DFT (r2SCAN) run on MgFe3B2 (P6422) finished: formation energy relative to the convex hull = 63 meV per atom, cohesive energy E_c = 4.83 eV per atom, total density of states (TDOS) at E_F = 0.39 per eV per atom, Sommerfeld constant without mass enhancement = 5.46 mJ/(mol K²), density ρ = 5.68 g/cm^3
r2SCAN+rVV10 run on La4Se2Cl3 (No. 164) finished: formation energy relative to the convex hull = 35 meV per atom, cohesive energy E_c = 5.18 eV per atom, total density of states (TDOS) at E_F = 0.46 per eV per atom, Sommerfeld constant without mass enhancement = 9.72 mJ/(mol K²), density ρ = 5.41 g/cm^3
DFT (r2SCAN) run on uranium neptunium nitride (UNp3N4) (No. 139) finished: formation energy relative to the convex hull = 3 meV per atom, cohesive energy E_c = 6.27 eV per atom, total density of states (TDOS) at E_F = 0.66 per eV per atom, Sommerfeld constant without mass enhancement = 12.56 mJ/(mol K²), density ρ = 14.02 g/cm^3, ΔH_f (incl. SOC) = -1.578 eV per atom
DFT (r2SCAN) run on intermetallic Zr5ZnAl4 (No. 123) finished: formation energy relative to the convex hull = 75 meV per atom, cohesive energy E_c = 4.87 eV per atom, total density of states (TDOS) at E_F = 0.76 per eV per atom, Sommerfeld constant without mass enhancement = 17.9 mJ/(mol K²), density ρ = 5.49 g/cm^3
DFT (r2SCAN) run on Ni13Au3 (Amm2) finished: formation energy relative to the convex hull = 103 meV per atom, cohesive energy E_c = 4.32 eV per atom, total density of states (TDOS) at E_F = 1.15 per eV per atom, Sommerfeld constant without mass enhancement = 43.4 mJ/(mol K²), density ρ = 11.75 g/cm^3, ΔH_f (incl. SOC) = 0.088 eV per atom
DFT (r2SCAN) run on Sc10Ge3Sb3 (No. 189) finished: formation energy relative to the convex hull = 30 meV per atom, cohesive energy E_c = 4.64 eV per atom, total density of states (TDOS) at E_F = 0.71 per eV per atom, Sommerfeld constant without mass enhancement = 26.6 mJ/(mol K²), density ρ = 4.99 g/cm^3, ΔH_f (incl. SOC) = -0.922 eV per atom
DFT (r2SCAN) run on intermetallic Ru6GaAl5 (No. 71) finished: formation energy relative to the convex hull = 0.0 meV per atom, cohesive energy E_c = 5.53 eV per atom, total density of states (TDOS) at E_F = 0.78 per eV per atom, Sommerfeld constant without mass enhancement = 22.1 mJ/(mol K²), density ρ = 8.44 g/cm^3
DFT (r2SCAN) run on manganese platinum germanide (Mn2Pt5Ge) (No. 55) finished: formation energy relative to the convex hull = 0.0 meV per atom, cohesive energy E_c = 5.42 eV per atom, total density of states (TDOS) at E_F = 0.15 per eV per atom, Sommerfeld constant without mass enhancement = 2.80 mJ/(mol K²), density ρ = 16.07 g/cm^3, ΔH_f (incl. SOC) = -0.548 eV per atom
DFT (r2SCAN) run on intermetallic NbVFe2 (No. 123) finished: formation energy relative to the convex hull = 103 meV per atom, cohesive energy E_c = 5.10 eV per atom, total density of states (TDOS) at E_F = 0.74 per eV per atom, Sommerfeld constant without mass enhancement = 7.00 mJ/(mol K²), density ρ = 7.77 g/cm^3
DFT (r2SCAN) run on intermetallic Hf2Pt9Zn (No. 123) finished: formation energy relative to the convex hull = 0.0 meV per atom, cohesive energy E_c = 6.36 eV per atom, total density of states (TDOS) at E_F = 0.53 per eV per atom, Sommerfeld constant without mass enhancement = 15.0 mJ/(mol K²), density ρ = 19.28 g/cm^3, ΔH_f (incl. SOC) = -0.891 eV per atom
DFT (r2SCAN) run on intermetallic ScRu2Al (No. 44) finished: formation energy relative to the convex hull = 72 meV per atom, cohesive energy E_c = 5.62 eV per atom, total density of states (TDOS) at E_F = 0.52 per eV per atom, Sommerfeld constant without mass enhancement = 4.92 mJ/(mol K²), density ρ = 7.59 g/cm^3
DFT (r2SCAN) run on titanium iron antimonide (Ti10FeSb5) (No. 97) finished: formation energy relative to the convex hull = 0.0 meV per atom, cohesive energy E_c = 4.54 eV per atom, total density of states (TDOS) at E_F = 0.74 per eV per atom, Sommerfeld constant without mass enhancement = 28.0 mJ/(mol K²), density ρ = 6.62 g/cm^3, ΔH_f (incl. SOC) = -0.527 eV per atom